Simulation summary

[DFT-PBE] EuIn₄ in C2/m: net moment = 7.04 μB per formula unit
[r2SCAN+rVV10] Y₂MgCd₃As₂Se₄ in Cm: net moment per formula unit = 0.00 μB
[DFT-r2SCAN] Y₅Ge₆ in Cmmm: magnetic moment = 0.00 μB per formula unit
[r2SCAN+rVV10] CaPbCl₄ in P4/mmm: total magnetic moment = 0.00 μB per formula unit
[DFT-r2SCAN] Ba₂LuScH₂O₄ in C2: magnetic moment = 0.00 μB/formula unit
[HSEsol] YbNi₄Au in F4̄3m: net magnetic moment per formula unit = 2.31 μB
[DFT-r2SCAN] Zr₂GeSiSbTe in Pmm2: net magnetic moment = 0.00 μB/formula unit
[DFT-r2SCAN] MgAg₆In in P4/mmm: total spin moment = 0.00 μB/formula unit
[DFT-PBE] ZrNi₂Al₃ in P6/mmm: total spin moment = 0.00 μB/formula unit
[r2SCAN+rVV10] Au₁₂TlSn₆ in R3̄: magnetic moment = 0.00 μB/formula unit
[r2SCAN+rVV10] BaAs2P in C2: total spin moment = 0.00 μB per formula unit
[r2SCAN+U] NiVO₃ in Cmcm: net moment = 0.00 μB/formula unit